Computed values

| crystal | symmetry | system | functional | HSE06-calculated migration energy E_m of Li_i along the easiest route [eV] |
|---|---|---|---|---|
| calcite-type InBO3 | R-3c | ion: Li, by: interstitial, directions: 1 | HSE06 (on a learned potential's structures, which DFT didn't relax again where its forces were small, with any size correction from that potential's own relaxations, and in HSE06's lattice) | 0.98 |